DFT-PBEsol predicts that La<sub>4</sub>AgAu<sub>3</sub>Si<sub>4</sub> in Imm2, orthorhombic has a unit cell volume of 543.0 Å³, a number of formula units Z of 2 and a volume per atom of 22.62 Å³.